r²SCAN+rVV10 run on Sr2Cu2CoO2Se2 [I4/mmm] finished: maximum local magnetic moment = 2.37 μ_B, spontaneous magnetization = 0.00 T, E(lowest non-FM order) − E(FM) = -104 meV per magnetic atom
r2SCAN meta-GGA run on hexagonal RbKAgSb [P6̄m2] finished: ΔE_f = -0.4 eV/atom
r2SCAN meta-GGA run on tetragonal Ca₂Au₄InGe₃ [P4̄m2] finished: hyperbolic bandwidth = 0.00 eV, average interband ε₂ between 800 and 2500 nm = 27
DFT (PBEsol) run on KNaBa2Br6 [R3], -1.5% biaxial strain in the (0001) plane finished: lowest q = 0 optical phonon frequency ν_opt (minus sign if imaginary) = 35.79 cm⁻¹, mean electronic dielectric constant ε_∞ = 2.895, static refractive index n(0) averaged over directions = 1.701, birefringence Δn (n_e − n_o) = -0.004
r²SCAN shifted to the HSE06 gap run on rhombohedral MgAuF₆ [R3̄] finished: refractive index extrapolated to infinite wavelength = 1.75, ε_∞ = 3.05, 589 nm refractive index = 1.81, long-wavelength Δn = 0.056, birefringence at a wavelength of 589 nm = 0.095, direct absorption onset at α = 1 μm⁻¹ = 2.62 eV
HLE17 run on (110) cubic VIrAl₂ surface [Fm3̄m], thickness t = 8.5 Å (remark: doubtful) finished: workfunction = 5.1 eV
HSE06 hybrid DFT run on rhombohedral AgLuTe₂ [R3̄m] finished: V/N = 29 Å³/atom
r2SCAN meta-GGA run on cubic GeNbF₆ [Fm3̄m] finished: ΔE_f = -2.7 eV/atom
HSE06 hybrid DFT run on Ba2CaTaS6 [C2/m] finished: V/N = 26 Å³/atom
r²SCAN with spin–orbit coupling run on tetragonal MnCrTiO₆ [P4₂nm] finished: orbital moment μ_L of Cr for spins parallel to the c axis = -0.031 μ_B
r2SCAN meta-GGA run on monoclinic Sc₄Fe₂Ga₅ [P2/m] finished: plasma energy = 3.08 eV, Fermi-surface rms average of v_F = 3.18 ×10⁵ m/s, resistivity–mean free path product (ρλ) = 18.5 ×10⁻¹⁶ Ω m², minimum unscreened plasma frequency = 2.31 eV, maximum plasma frequency = 4.03 eV, ρλ along the most favorable axis = 12.1 ×10⁻¹⁶ Ω m²
r²SCAN+U run on trigonal La₃MnGa₅O₁₄ [P321] finished: linear pressure coefficient of E_g = 24.7 meV/GPa, calculated slope of E_g versus the natural logarithm of volume = -3.59 eV, calculated dE_g^dir/d ln V = -3.57 eV, fractional change in magnetic moment per fractional change in volume = 0.39, bulk modulus = 145 GPa
r2SCAN meta-GGA run on orthorhombic Sc₃AlO₆ [Cmc2₁] finished: ΔE_f = -3.6 eV/atom
r2SCAN meta-GGA run on NH4BePO4 [Pna21] finished: mean Bader basin volume V_Bader of N = 15.4 Å³, mean Bader basin volume V_Bader of H = 2.4 Å³, mean Bader basin volume V_Bader of Be = 1.4 Å³, mean Bader basin volume V_Bader of P = 2.7 Å³, mean Bader basin volume V_Bader of O = 15.5 Å³
HSE06 hybrid DFT run on hexagonal Fe(BF₄)₃ [P6₃/m] finished: calculated band gap = 4.3 eV
r²SCAN+rVV10 run on layered LiVO₂ finished: ΔE_f = -2.6 eV/atom